With DFT (r2SCAN), we obtain for MnGa₄ [Im-3m, No. 229] a log-log slope of magnetic moment versus volume of 2.42 and a bulk modulus −V(∂P/∂V) of 88.6 GPa.

With DFT (r2SCAN), we obtain for Mg₂CrPt₉ [P4/mmm, No. 123] a log-log slope of magnetic moment versus volume of 0.89 and a bulk modulus −V(∂P/∂V) of 213 GPa.

Calculations on Sr₂RuTaO₆ [C2/m, No. 12] with DFT (r2SCAN) yield a log-log slope of magnetic moment versus volume of 0.02 and a bulk modulus −V(∂P/∂V) of 185 GPa.

Calculations on RhPt₄ [R-3m, No. 166] with DFT (r2SCAN) yield a log-log slope of magnetic moment versus volume of 3.80 and a bulk modulus −V(∂P/∂V) of 258 GPa.

Calculations on Sr₄InGa [P-1, No. 2] with DFT (r2SCAN) yield a log-log slope of magnetic moment versus volume of 0.63 and a bulk modulus −V(∂P/∂V) of 18.7 GPa.

With DFT (r2SCAN), we obtain for Mn₇GeN₂ [P4/mmm, No. 123] a log-log slope of magnetic moment versus volume of 0.76 and a bulk modulus −V(∂P/∂V) of 106 GPa.

Calculations on SmCr₄Al₈ [I4/mmm, No. 139] with DFT (r2SCAN) (remark: 4f moments left out) yield a log-log slope of magnetic moment versus volume of 0.95 and a bulk modulus −V(∂P/∂V) of 96.1 GPa.

With r²SCAN+rVV10, we obtain for Y6WBi2 [P-62m] a log-log slope of magnetic moment versus volume of 6.90 and a bulk modulus −V(∂P/∂V) of 60.7 GPa.